| Crystal | Symmetry | Theory | Permittivity at 633 nm (ε1) | Permittivity at 633 nm (ε2) |
|---|---|---|---|---|
| Zn2Pd2Zr | C2/m | r2SCAN meta-GGA | -1.4 | 23 |
| Mo2Nb6Hf | C2/m | r2SCAN meta-GGA | -3.1 | 23 |
| CaMgZnIn | F-43m | r2SCAN meta-GGA | -21 | 17 |
| SnCoTcHf | F-43m | r2SCAN meta-GGA | 10 | 25 |